AlFe5Mn2 (P4/mmm, #123), double counting: fixed, bands: r2scan, kelvin: 600, wavelength: 5000 by r²SCAN+DMFT at 600 K with a fixed double counting -> paramagnet's gap in DMFT's optics 0.0 eV, reflectance at 5000 nm by DMFT 87 %, absorption coefficient at 5000 nm by DMFT 34.2 per μm, weight of the conductivity under 0.5 eV by DMFT, as a share of the bands' 67 %, solar absorptance of a flat surface by DMFT 30 %, daylight transmittance of a metal's 10 nm film by DMFT 18 %